First-principles data

Compound, Space group, System, Functional, Result
NaCHN4·H2O, Pmma, -, r²SCAN+rVV10, valence band DOS mass 4.1 m_0; 300 K effective density of valence-band states NV 2.1e+20 per cm³; splitting of the top two valence bands 0.54 eV
Cu3Ti2TaO8, P2/m, (12-1) surface, r2SCAN meta-GGA, surface formation energy 0.70 J/m²
tetragonal WFe4Pt5, P4/mmm, -, r2SCAN meta-GGA, plasma frequency ωp 4.80 eV; Fermi-surface rms average of vF 4.68 ×10⁵ m/s; resistivity–mean free path product (ρλ) 10.9 ×10⁻¹⁶ Ω m²; plasma frequency along the direction where it is lowest 2.43 eV; largest principal value of ωp 5.62 eV; ρ × λ (best axis) 7.92 ×10⁻¹⁶ Ω m²
Mg2V5B12, R-3m, -, DFT (PBEsol), surface energy weighted by Wulff facet area fractions 1.77 J/m²; largest {hkl} Wulff area fraction 56 %; flatness of the minimum-surface-energy crystal shape 3.01; elongation of the Wulff shape 1; E_form (5 nm NP) -0.485 eV/atom